DFT results

formula; space group; functional; result
Na3WO4Cl; No. 129; r²SCAN+rVV10; "conventional cell volume 290.0 Å³; number of atoms in the cell 18"
GeBiSbSe4; No. 119; DFT (PBEsol); "conventional cell volume 368.1 Å³; number of formula units Z 2; volume per atom 26.29 Å³"
Co2WGe2; Fmmm; r²SCAN+rVV10; "conventional cell volume (Z = 4) 262.8 Å³; volume per atom 13.14 Å³"
Co2TiIn; Pmma; DFT (r2SCAN); "conventional cell volume 123.0 Å³; number of atoms in the cell 8; volume per atom 15.38 Å³"
Al3SiCN3; No. 31; DFT (r2SCAN); "conventional cell volume 166.9 Å³; number of atoms in the cell 16; volume per atom 10.43 Å³"
HfP2O6F2; No. 164; r²SCAN+D3(BJ)-ATM; "conventional cell volume 150.2 Å³; number of formula units Z 1; volume per atom 13.65 Å³"
CaZrO3; No. 55; DFT (r2SCAN); "conventional cell volume 523.2 Å³; number of atoms in the cell 40"
CsKCrF6; No. 186; PBE+U; conventional cell volume (18 atoms) 334.3 Å³
TaNb2WSe8; P-6m2; r²SCAN+rVV10; conventional cell volume (Z = 1) 264.2 Å³
Pb2RuSnO6; Pmm2; MACE-MPA-0 (machine-learned potential); "conventional cell volume 137.0 Å³; number of atoms in the cell 10"
Ag3SeF2; No. 71; DFT (r2SCAN); "conventional cell volume (12 atoms) 201.1 Å³; volume per atom 16.76 Å³"
Ge2ZrTiO6; No. 225; SevenNet-0 (machine-learned potential); "conventional cell volume 515.3 Å³; number of formula units Z 4"
V3Ag; No. 221; DFT (PBEsol); "conventional cell volume 56.10 Å³; number of formula units Z 1; volume per atom 14.03 Å³"
SrPbZr3O8; No. 8; DFT (r2SCAN); "conventional cell volume 406.6 Å³; number of formula units Z 2"
HfTaN2; P-6m2; rSCAN; conventional cell volume (Z = 1) 43.96 Å³
SnTe2S6; No. 148; r²SCAN+rVV10; "conventional cell volume (hexagonal axes) 696.9 Å³; number of formula units Z 3"
CaMgPH; No. 186; DFT (PBEsol); conventional cell volume (8 atoms) 145.7 Å³
CsGeCl3; No. 19; r²SCAN+rVV10; conventional cell volume (20 atoms) 624.6 Å³
Ti; No. 225; PET-OMat-S (machine-learned potential); "conventional cell volume (4 atoms) 68.91 Å³; volume per atom 17.23 Å³"
HfTi2InC; P4/mmm; SOGGA; "conventional cell volume (Z = 1) 78.80 Å³; volume per atom 15.76 Å³"
YSc6Se8; No. 225; DFT (r2SCAN); "conventional cell volume (60 atoms) 1309 Å³; volume per atom 21.81 Å³"
Si2CGe; No. 156; AM05; "conventional cell volume 60.13 Å³; number of formula units Z 1; volume per atom 15.03 Å³"
Hf2TiZrO8; No. 111; DFT (PBE); "conventional cell volume 132.0 Å³; number of formula units Z 1"
Ga3Ge; No. 225; DFT (r2SCAN); conventional cell volume (16 atoms) 293.6 Å³
V3Rh2; C2/c; DFT (PBEsol); "conventional cell volume 264.6 Å³; number of formula units Z 4"
L12 PdAu3; Pm-3m; revPBE; "conventional cell volume (4 atoms) 70.36 Å³; volume per atom 17.59 Å³"
AuSn3; No. 123; DFT (PBEsol); "conventional cell volume (4 atoms) 101.7 Å³; volume per atom 25.42 Å³"
Zr2CuZn6; No. 164; DFT (r2SCAN); "conventional cell volume (Z = 1) 140.8 Å³; volume per atom 15.64 Å³"
Li9Mg2ZnO3; No. 164; MACE-MPA-0 (machine-learned potential); conventional cell volume (Z = 1) 200.2 Å³
Pt2Cr3Te4; No. 156; DFT (r2SCAN); conventional cell volume (9 atoms) 223.9 Å³
Tl2V3O7; No. 12; r²SCAN+U; "conventional cell volume 892.8 Å³; number of formula units Z 4; volume per atom 18.60 Å³"
RbIF; No. 139; DFT (PBEsol); "conventional cell volume (Z = 4) 356.1 Å³; volume per atom 29.68 Å³"